1. C40 WAl2: r2SCAN (remark: has imaginary modes) most imaginary phonon frequency -116 cm-1, highest phonon frequency 412 cm-1
2. vacancy-ordered double perovskite potassium hexachloropalladate(IV): r2SCAN (remark: has imaginary modes) most imaginary phonon frequency -13 cm-1, highest phonon frequency 357 cm-1, highest longitudinal phonon frequency at gamma 355 cm-1
3. Ag2ZnNiF6 (P-1, No. 2): r²SCAN+U (remark: has imaginary modes) most imaginary phonon frequency -25 cm-1, highest phonon frequency 518 cm-1